Simulation summary

At the r²SCAN+U level, CaV2(PO4)3 in C2 shows an elastic constant (C46) of -0.7 GPa.

According to r²SCAN, monoclinic SrPd2Al8 in C2/m has an elastic constant (C46) of -20.1 GPa.

At the r²SCAN level, CuSCN in P63mc shows an elastic constant (C11) of 57.5 GPa, an elastic constant (C12) of 33.5 GPa, an elastic constant (C13) of 35.6 GPa, an elastic constant (C33) of 223 GPa and an elastic constant (C44) of 8.2 GPa.

According to r²SCAN, monoclinic Ca8P2N3 in C2/m has an elastic constant (C46) of -0.5 GPa.

According to r²SCAN+rVV10, orthorhombic Ba3TeSe2 in Immm has an elastic constant (C44) of 14.0 GPa, an elastic constant (C55) of 38.4 GPa and an elastic constant (C66) of 14.4 GPa.

At the r²SCAN+rVV10 level, C12H14Cl2N2O8 in P-1 shows an elastic constant (C45) of 0.9 GPa, an elastic constant (C46) of 2.1 GPa and an elastic constant (C56) of -2.5 GPa.

According to r²SCAN+U+rVV10, orthorhombic Mn(OH)Cl in Pnma has an elastic constant (C11) of 79.7 GPa, an elastic constant (C12) of 34.6 GPa, an elastic constant (C13) of 18.9 GPa, an elastic constant (C22) of 100 GPa, an elastic constant (C23) of 27.3 GPa and an elastic constant (C33) of 48.7 GPa.

At the r²SCAN level, rhombohedral LaYS2 in R-3m shows an elastic constant (C11) of 150 GPa, an elastic constant (C12) of 43.1 GPa, an elastic constant (C13) of 77.5 GPa, an elastic constant (C33) of 122 GPa, an elastic constant (C44) of 73.0 GPa and an elastic constant (C14) of 32.3 GPa.

At the r²SCAN+rVV10 level, Sb2Se3 in C2/m shows an elastic constant (C44) of 35.9 GPa, an elastic constant (C55) of 16.7 GPa, an elastic constant (C66) of 11.1 GPa, an elastic constant (C15) of -7.6 GPa, an elastic constant (C25) of 5.1 GPa and an elastic constant (C35) of -3.6 GPa.

According to r²SCAN, monoclinic Mg4Ag3Zn2 in C2/m has an elastic constant (C11) of 127 GPa, an elastic constant (C12) of 47.7 GPa, an elastic constant (C13) of 26.4 GPa, an elastic constant (C22) of 127 GPa, an elastic constant (C23) of 27.1 GPa and an elastic constant (C33) of 145 GPa.

According to r²SCAN, ZnP2 in Pna21 has an elastic constant (C44) of 66.7 GPa, an elastic constant (C55) of 49.2 GPa and an elastic constant (C66) of 48.8 GPa.

According to r²SCAN, orthorhombic TbCoSn in Pnma has an elastic constant (C44) of 60.0 GPa, an elastic constant (C55) of 53.5 GPa and an elastic constant (C66) of 56.9 GPa.

At the r²SCAN+rVV10 level, monoclinic C12H8O2S in P2_1 shows an elastic constant (C44) of 5.4 GPa, an elastic constant (C55) of 7.6 GPa, an elastic constant (C66) of 4.3 GPa, an elastic constant (C15) of 4.5 GPa, an elastic constant (C25) of -1.6 GPa and an elastic constant (C35) of 3.6 GPa.

According to r²SCAN, cubic RuPdZnAl in F-43m has an elastic constant (C11) of 299 GPa, an elastic constant (C12) of 142 GPa and an elastic constant (C44) of 114 GPa.

According to r²SCAN, tetragonal Ti4WIr5 in P4/mmm has an elastic constant (C11) of 469 GPa, an elastic constant (C12) of 136 GPa, an elastic constant (C13) of 193 GPa, an elastic constant (C33) of 407 GPa, an elastic constant (C44) of 96.3 GPa and an elastic constant (C66) of 67.1 GPa.

At the r²SCAN level, triclinic Ag2F5 in P-1 shows an elastic constant (C24) of -3.1 GPa, an elastic constant (C25) of -0.6 GPa, an elastic constant (C26) of 0.6 GPa, an elastic constant (C34) of -1.2 GPa, an elastic constant (C35) of 4.0 GPa and an elastic constant (C36) of 9.3 GPa.

According to r²SCAN, Cr2AlB6 in P6/mmm has an elastic constant (C11) of 604 GPa, an elastic constant (C12) of 116 GPa, an elastic constant (C13) of 80.8 GPa, an elastic constant (C33) of 402 GPa and an elastic constant (C44) of 137 GPa.

According to r²SCAN, monoclinic Ba2GeO4 in P2_1/m has an elastic constant (C11) of 83.2 GPa, an elastic constant (C12) of 32.4 GPa, an elastic constant (C13) of 49.3 GPa, an elastic constant (C22) of 69.8 GPa, an elastic constant (C23) of 42.1 GPa and an elastic constant (C33) of 87.7 GPa.

At the r²SCAN level, monoclinic CaRuAl11 in C2/m shows an elastic constant (C44) of 50.0 GPa, an elastic constant (C55) of 51.6 GPa, an elastic constant (C66) of 52.3 GPa, an elastic constant (C15) of -0.8 GPa, an elastic constant (C25) of -9.0 GPa and an elastic constant (C35) of 1.3 GPa.

According to r²SCAN, monoclinic Ca2PdSi2 in C2/m has an elastic constant (C11) of 117 GPa, an elastic constant (C12) of 55.1 GPa, an elastic constant (C13) of 51.7 GPa, an elastic constant (C22) of 133 GPa, an elastic constant (C23) of 41.6 GPa and an elastic constant (C33) of 122 GPa.

At the r²SCAN+rVV10 level, tetragonal BaLaBi in I4/mmm shows an elastic constant (C11) of 52.7 GPa, an elastic constant (C12) of 21.5 GPa, an elastic constant (C13) of 22.4 GPa, an elastic constant (C33) of 58.5 GPa, an elastic constant (C44) of 14.1 GPa and an elastic constant (C66) of 26.0 GPa.

At the r²SCAN level, orthorhombic NaIO2F2 in Cmcm shows an elastic constant (C11) of 76.7 GPa, an elastic constant (C12) of 3.6 GPa, an elastic constant (C13) of 24.4 GPa, an elastic constant (C22) of 59.1 GPa, an elastic constant (C23) of 13.6 GPa and an elastic constant (C33) of 70.2 GPa.

According to r²SCAN+rVV10, Ag(C6H6N4)(PF6) in P-1 has an elastic constant (C11) of 63.0 GPa, an elastic constant (C12) of 46.9 GPa, an elastic constant (C13) of 14.4 GPa, an elastic constant (C22) of 48.6 GPa, an elastic constant (C23) of 19.7 GPa and an elastic constant (C33) of 33.2 GPa.

According to r²SCAN, Ta2O3(SeO3)2 in P21/c has an elastic constant (C44) of 47.3 GPa, an elastic constant (C55) of 52.8 GPa, an elastic constant (C66) of 28.8 GPa, an elastic constant (C15) of -4.2 GPa, an elastic constant (C25) of -3.7 GPa and an elastic constant (C35) of -2.8 GPa.